DFT results

We ran HSE06 on Mg3CdSb8 in C222, #21 and found that its calculated minimum direct band gap is 1.31 eV.

We ran r2SCAN on Ta6MnGa in Pm-3, #200 and found that its log-log slope of magnetic moment versus volume is 2.06 and its modulus of hydrostatic compression is 183 GPa.

We ran r2SCAN+rVV10 with HSE06 band edges on Zr incorporated on the Bi sublattice (ZrBi) in BiSnBS4 in P2_1, #4 (optimal growth conditions for forming the defect) and found that its E_form at the VBM (q = +1) is 0.39 eV, its E_form at the VBM (q = -1) is 3.40 eV, its E_form at the VBM (q = -2) is 5.37 eV and its E_form at the VBM (q = -3) is 7.42 eV.

When Zn4Fe2O7 in P2_1/m, #11 is calculated with r2SCAN+U, the magnetization M is 0.00 μB per atom.

When the (12-32) surface of Fe8Sn in R-3 is calculated with r2SCAN, the surface formation energy is 2.10 J m⁻².

When full-Heusler Mn2TiSi is calculated with r2SCAN, the ΔEf is -0.41 eV atom⁻¹.

When Ba5Ti2As6 in Pbam, #55 is calculated with r2SCAN+rVV10, the Ba 5p orbital occupancy per atom is 6.0, the normalized first moment of the occupied Ba 5p projected density of states about the VBM is -13.25 eV, the Ti 3d orbital occupancy per atom is 2.7, the normalized first moment of the occupied Ti 3d projected density of states about the VBM is -1.56 eV, the As 4s orbital occupancy per atom is 1.8 and the normalized first moment of the occupied As 4s projected density of states about the VBM is -9.54 eV.

We ran r2SCAN on LaMg7Al5 in Imm2 and found that its PDOS(EF) of lanthanum 5d orbitals per eV per atom of La is 0.78, its PDOS(EF) of lanthanum 4f orbitals per eV per atom of La is 0.17 and its PDOS(EF) of aluminum 3p orbitals per eV per atom of Al is 0.37.